VPd (P4/mmm, tetragonal) by DFT-PBEsol -> c$_{33}$ 358.8 GPa, c$_{44}$ 136.0 GPa, maximum zone-centre phonon frequency ω$_{max}$ of the modelled cell 255.8 cm⁻¹, VRH Poisson's ratio 0.294, polycrystalline P-wave velocity 6.159 km/s, transverse acoustic velocity v$_{T}$ in polycrystalline form 3.327 km/s
CaLaYZn (I4/mmm, tetragonal) by DFT-r2SCAN -> c$_{33}$ 42.17 GPa, c$_{44}$ 23.38 GPa, VRH Poisson's ratio 0.232, polycrystalline P-wave velocity 3.704 km/s, transverse acoustic velocity v$_{T}$ in polycrystalline form 2.188 km/s, Θ$_{D}$ (elastic) 227.1 K